First-principles data

Q: What does strained cells' stresses (r2SCAN+rVV10) give for ordered Sn$_{0.5}$Ge$_{0.5}$P$_{2}$ (Pnma, no. 62) (temperature: 300, bands: hse06, carriers: holes, doping: 19)?
A: The longitudinal elastic constant supplied to AMSET is 53 GPa.

Q: What does strained cells' stresses (r2SCAN+D4) give for ScHI$_{2}$ (R3m, no. 160) (temperature: 300, carriers: holes, doping: 19)?
A: The longitudinal elastic constant supplied to AMSET is 46 GPa.

Task: estimate the strained cells' stresses (r2SCAN+rVV10) result for ScBiBr$_{6}$ (R3, no. 146) (temperature: 300, bands: hse06, carriers: holes, doping: 19).
Answer: longitudinal elastic constant supplied to AMSET 24 GPa

Task: estimate the strained cells' stresses (r2SCAN) result for TaKN$_{2}$ (Pna2$_{1}$, no. 33) (temperature: 300, bands: hse06, carriers: holes, doping: 19).
Answer: longitudinal elastic constant supplied to AMSET 100 GPa

Q: What does strained cells' stresses (r2SCAN) give for RhLiSeS (P3m1, no. 156) (temperature: 300, bands: hse06, carriers: holes, doping: 19)?
A: The longitudinal elastic constant supplied to AMSET is 116 GPa.

Task: estimate the strained cells' stresses (r2SCAN+rVV10) result for MgLu$_{2}$Se$_{4}$ (R-3m, no. 166) (temperature: 300, bands: hse06, carriers: holes, doping: 19).
Answer: longitudinal elastic constant supplied to AMSET 69 GPa

Q: What does r²SCAN give for ordered GeSb$_{0.5}$P$_{1.5}$ (Pnma, no. 62) (temperature: 300, carriers: holes, doping: 19)?
A: The longitudinal elastic constant supplied to AMSET is 43 GPa.

Task: estimate the strained cells' stresses (r2SCAN) result for AlGeSbTe (P3m1, no. 156) (temperature: 300, bands: hse06, carriers: holes, doping: 19).
Answer: longitudinal elastic constant supplied to AMSET 35 GPa

Task: estimate the strained cells' stresses (r2SCAN) result for ordered Mg$_{0.75}$Cd$_{0.25}$S (P-43m, no. 215).
Answer: longitudinal elastic constant supplied to AMSET 86 GPa

Q: What does strained cells' stresses (r2SCAN) give for CoLiS$_{2}$ (P-3m1, no. 164) (temperature: 300, bands: hse06, carriers: holes, doping: 19)?
A: The longitudinal elastic constant supplied to AMSET is 153 GPa.

Task: estimate the strained cells' stresses (r2SCAN) result for ZnAs$_{2}$N$_{4}$ (Fd-3m, no. 227) (temperature: 300, bands: hse06, carriers: electrons, doping: 19).
Answer: longitudinal elastic constant supplied to AMSET 404 GPa